Calculations on Ra2CmMoO6 [I4/mmm] with r2SCAN+U yield a ΔE_hull of 0.0 meV atom⁻¹, a D_calc of 9.26 g/cm^3, a M_tot of 0.00 μB per formula unit and a SOC-corrected formation energy of -2.907 eV/atom.